At the DFT (r2SCAN) level, triclinic AgSO4 (space group P-1) shows a volume of the unit cell (Z = 2) of 164.0 Å³ and a volume per atom of 13.67 Å³.
At the r2SCAN+U+rVV10 level, alpha-VTeO4 (space group P21/c) shows a volume of the unit cell of 310.3 Å³ and a number of formula units Z of 4.
At the DFT (PBEsol) level, triclinic ordered Mg0.5Hg0.25Zn0.25Se0.25Te0.75 (space group P1) shows a volume of the unit cell (16 atoms) of 488.8 Å³.
At the vdW-DF2 level, CdTe shows a volume of the unit cell of 315.3 Å³ and a number of atoms in the cell of 8.
At the LAK level, hexagonal Pt3In2 (space group P63/mmc) shows a volume of the unit cell of 400.4 Å³ and a number of atoms in the cell of 20.
At the MACE-MPA-0 (machine-learned potential) level, tetragonal Ti3RuCu4 (space group P4/mmm) shows a volume of the unit cell of 110.4 Å³ and a number of atoms in the cell of 8.
According to SevenNet-l3i5 (machine-learned potential), tetragonal Sr5Zn4Al (space group P4/mmm) has a volume of the unit cell (Z = 1) of 303.7 Å³ and a volume per atom of 30.37 Å³.
At the HSE06+D3 level, monoclinic Nb4O5I10 (space group C2) shows a volume of the unit cell (38 atoms) of 1094 Å³ and a volume per atom of 28.80 Å³.
At the DFT (r2SCAN) level, orthorhombic Au3NbSe2Te2 (space group Cmm2) (remark: doubtful: two programs disagree under PBEsol) shows a volume of the unit cell of 469.2 Å³ and a number of atoms in the cell of 16.
According to DFT (PBEsol), triclinic ordered In0.5Ga0.25Al0.25Sb0.75As0.25 (space group P1) has a volume of the unit cell of 238.9 Å³ and a number of atoms in the cell of 8.
According to rVV10, rhombohedral GeSb2S2Te2 (space group R3m) has a volume of the unit cell (hexagonal axes, Z = 3) of 595.8 Å³.
According to DFT (r2SCAN), tetragonal MgTiN2 (space group I-42d) has a volume of the unit cell of 199.7 Å³ and a number of atoms in the cell of 16.
According to DFT (r2SCAN), Ca2InTa3O10 (space group P4/mmm) has a volume of the unit cell (Z = 1) of 228.3 Å³.
According to DFT-LDA, Ni2As (space group Immm) has a volume of the unit cell (6 atoms) of 73.91 Å³.
According to DFT (PBE), tetragonal Nb2O5 (space group I4/mmm) has a volume of the unit cell (Z = 2) of 267.6 Å³.
At the rev-vdW-DF2 level, rhombohedral Ba2N (space group R-3m) shows a volume of the unit cell (hexagonal axes) of 305.6 Å³ and a number of atoms in the cell of 9.
According to r2SCAN+rVV10, orthorhombic NbRh (space group Pmma) has a volume of the unit cell (Z = 2) of 62.34 Å³ and a volume per atom of 15.58 Å³.
At the r2SCAN+rVV10 level, rhombohedral CsGeSbCl6 (space group R3m) shows a volume of the unit cell (hexagonal axes) of 959.3 Å³ and a number of atoms in the cell of 27.
At the MACE-MPA-0 (machine-learned potential) level, tetragonal SnC (space group P42/mnm) shows a volume of the unit cell of 137.0 Å³, a number of formula units Z of 4 and a volume per atom of 17.12 Å³.
At the HSE12 level, trigonal W2CrSi2C5 (space group P3m1) (remark: doubtful) shows a volume of the unit cell of 115.2 Å³, a number of atoms in the cell of 10 and a volume per atom of 11.52 Å³.
At the vdW-DF3-opt1 level, tetragonal MgC2 (space group P42/mnm) shows a volume of the unit cell (Z = 2) of 75.49 Å³.
At the PET-OMAD-S (machine-learned potential) level, trigonal Mg5ZnO6 (space group P31m) shows a volume of the unit cell (Z = 1) of 142.8 Å³.
According to r2SCAN+rVV10, LaGdN2 (space group R-3m) has a volume of the unit cell (hexagonal axes) of 202.0 Å³, a number of atoms in the cell of 12 and a volume per atom of 16.83 Å³.
According to DFT (PBEsol), epsilon-Cu3Sn (space group Pmmn) has a volume of the unit cell of 110.6 Å³ and a number of atoms in the cell of 8.